Calculated properties

[HSE06 hybrid DFT] Mn3Cr3O8 (manganese chromium oxide) [C2/m]: calculated band gap = 2.57 eV
[r2SCAN meta-GGA] GdNiGe2 (gadolinium nickel germanide) [Cmcm]: net magnetization = 0.00 μB/atom
[GGA-PBEsol] intermetallic Mg2Pt9Ir [P4/mmm]: Debye characteristic temperature from elastic data = 308.2 K
[r2SCAN meta-GGA] intermetallic ZrTiPd2Sn2 [Pm]: formation energy relative to the convex hull = 11 meV per atom, cohesive energy of the solid = 4.92 eV per atom, mass density = 7.95 g cm⁻³, formation enthalpy with spin-orbit coupling = -0.737 eV per atom
[r2SCAN+SOC] ZnMnF4 (zinc manganese fluoride) [Cc]: MCA constant = 0.095 MJ/m³, magnetocrystalline anisotropy energy = 0.041 meV per magnetic atom
[r2SCAN meta-GGA] Ga2MgSiN4 [I-42m], neutral Ga vacancy (V_{Ga}), μ_Ga at the Ga-rich limit: total moment difference (final − initial) = 3 Bohr magnetons
[r2SCAN meta-GGA] intermetallic Ti2PdSn [I4/mmm]: mean Ti Bader volume = 12.1 Å³, mean Pd Bader volume = 22.1 Å³, mean Sn Bader volume = 22.7 Å³
[r2SCAN meta-GGA] intermetallic Eu2ZnAl7 [P4mm]: average Bader charge of Eu = 1.23 e, average Bader charge of Zn = -1.69 e
[r2SCAN+SOC] K2CN2 (potassium cyanamide) [C2/m], conduction-band electrons: Seebeck coefficient at 600 K and a carrier concentration of 1e+18 cm⁻³ = -539 uV/K, Seebeck coefficient at 600 K and a carrier concentration of 1e+19 cm⁻³ = -342 uV/K, Seebeck coefficient at 600 K and a carrier concentration of 1e+20 cm⁻³ = -159 uV/K, Seebeck coefficient at 600 K and a carrier concentration of 1e+21 cm⁻³ = -44 uV/K
[N12-SX] KBaHgSb (potassium barium mercury antimonide) [F-43m], (110) facet, 5.8 Å thick: surface ionization potential (IP) = 3.09 eV
[r2SCAN+rVV10] P2Te4O13 [P2_1/c]: C11 = 90.3 GPa, C12 = 27.3 GPa, C13 = 30.0 GPa, C22 = 96.6 GPa, C23 = 34.5 GPa, C33 = 85.9 GPa
[r2SCAN+U] Mg3Ni3MnO8 (magnesium nickel manganese oxide) [R-3m], at T = 300 K: intragranular κ_lat along the a axis (grain size 100 nm) = 7.5 W/m-K, single-grain lattice thermal conductivity κl (b axis, 100 nm grain) = 7.5 W/m-K, lattice thermal conductivity along the c axis within a single 100 nm grain = 8.6 W/m-K
[r2SCAN meta-GGA] intermetallic Y2ZnAl3 [Fmmm]: real dielectric function ε1(633 nm) = 2.4, absorptive part ε2 of the complex permittivity for 633 nm light = 15
[HSE06+SOC] Mg2Ge2As3P [C2], holes in the valence band: Seebeck coefficient at 900 K and a carrier concentration of 1e+18 cm⁻³ = 648 uV/K, Seebeck coefficient at 900 K and a carrier concentration of 1e+19 cm⁻³ = 452 uV/K, Seebeck coefficient at 900 K and a carrier concentration of 1e+20 cm⁻³ = 270 uV/K, Seebeck coefficient at 900 K and a carrier concentration of 1e+21 cm⁻³ = 125 uV/K
[DFT-LDA] intermetallic Ti6Ni7(10-11) [R-3m], 12.1 Å thick: work function = 4.22 eV
[r2SCAN with HSE06 band edges] Hf on InGaAs2(001) (remark: this method failed a lab check: a barrier's change between two contacts on one III–V crystal; this method failed a lab check: a barrier's change between two nitrides or other such compounds on Si or Ge): electron barrier height = -0.16 eV, hole barrier height = 0.68 eV
[r2SCAN+rVV10] amorphous Si-H-B (24 at.% H and 5 at.% B, balance Si, 1.995 g/cm3) (remark: a learned potential made the glass; the alloy has partly unmixed): Cahill minimum lattice thermal conductivity at room temperature = 1.0 W/m-K, Cahill minimum lattice thermal conductivity κ_min at high temperature = 1.2 W/m-K, longitudinal acoustic velocity = 6.84 km s⁻¹, shear wave speed = 4.04 km s⁻¹
[r2SCAN+rVV10] C5H12N8O8 [I-4]: C16 = -6.3 GPa
[r2SCAN meta-GGA] NiCuSb2 (nickel copper antimonide) [P-3m1]: ωp = 6.2 eV, rms Fermi velocity √⟨v_F²⟩ = 0.88 ×10⁶ m/s, logarithmic average phonon frequency ω_log = 13 meV, coupling-weighted RMS phonon energy = 15 meV, λ⟨ω²⟩ = 69 meV², energy below which phonons contribute 50% of the EPC constant λ = 14 meV
[PET-MAD-S 1.6 (machine-learned potential)] ZnSnPSb [Cc]: G_VRH = 31.08 GPa, aggregate Young's modulus Y (VRH) = 78.47 GPa, Poisson's ratio (Voigt–Reuss–Hill average) = 0.263, longitudinal wave velocity of the polycrystalline aggregate = 4.290 km s⁻¹, transverse sound velocity vt of the polycrystalline aggregate = 2.434 km s⁻¹, Debye characteristic temperature from elastic data = 269.7 K
[r2SCAN meta-GGA] intermetallic La2IrPt3Al4 [P-4m2]: superconducting energy gap = 0.41 meV, superconducting gap spread = 35 %, superconducting London penetration depth = 65 nm, coherence length ξ = 130 nm, electronic heat capacity coefficient renormalised by electron-phonon coupling = 26 mJ/(K² mol of formula units), spin-summed density of states at the Fermi energy = 0.67 per eV per atom
[r2SCAN meta-GGA] CaBAsO5 [C2/c], (110) surface: γ_surf = 0.65 J m-2
[rVV10] intermetallic Ta4Mo, thin (001)-oriented layer, thickness ≈ 8 Å, indexed as {100} in the underlying cubic cell: calculated band gap = 0.00 eV
[r2SCAN+U] V6P7O24 [P2_1/m]: E_form = -2.47 eV per atom